compound & symmetry & theory & computed smallest direct gap including spin–orbit coupling (SOC) [eV] \\
\hline
AuPClF$_3$ & Pnma & r2SCAN+rVV10 & 3.57 \\
CaTeO$_4$ & I4$_1$/a & r2SCAN & 2.96 \\
Ag$_2$HgZnF$_6$ & P2$_1$/c & r2SCAN & 0.86 \\
BaLaAuSe$_2$S & Cmcm & r2SCAN+rVV10 & 1.72 \\
KPbTaSe$_4$ & P2$_1$/m & r2SCAN+rVV10 & 2.12 \\
IrP$_3$O$_9$ & P$\bar{1}$ & r2SCAN & 2.67 \\
KGaW$_2$O$_8$ & P$\bar{3}$m1 & r2SCAN & 5.15 \\
potassium sodium aluminum antimonide K2NaAlSb2 & Ibam & r2SCAN+rVV10 & 1.46 \\
Li$_4$Ra$_3$P$_4$ & Immm & r2SCAN & 0.66 \\
Rb3SrIn3I8 & R-3m & r2SCAN+rVV10 & 3.05 \\
Lu$_3$Au$_3$Sb$_4$ & I$\bar{4}$3d & r2SCAN & 0.84 \\
BaAg$_6$Te$_4$ & Cm & r2SCAN+rVV10 & 0.20 \\
Ra$_3$Co$_2$H$_{12}$ & P$\bar{3}$m1 & r2SCAN & 2.41 \\
CsAgHfTe$_3$ & P2$_1$/m & r2SCAN+rVV10 & 0.35 \\
Pb2(C2O4)Cl2 & C2/m & r2SCAN & 3.28 \\
In$_2$SnS$_4$ & Pnma & r2SCAN & 0.99 \\
Ba$_2$HfSeS$_3$ & Immm & r2SCAN+rVV10 & 1.11 \\
NaPbIn$_2$Br$_5$ & Cmc2$_1$ & r2SCAN+rVV10 & 1.84 \\
LiPbVO$_5$ & C2/c & r2SCAN & 2.09 \\
CaPb$_2$Sn$_3$Te$_6$ & C2/m & r2SCAN+rVV10 & 0.43 \\
Tl2PbOsO6 & R-3 & r2SCAN & 0.35 \\
MgSb2O4 & P42/mbc & r2SCAN & 2.80 \\
SrTe$_2$O$_5$ & P2$_1$/c & r2SCAN & 4.03 \\
AsTeSe & C2/m & r2SCAN+rVV10 & 0.15 \\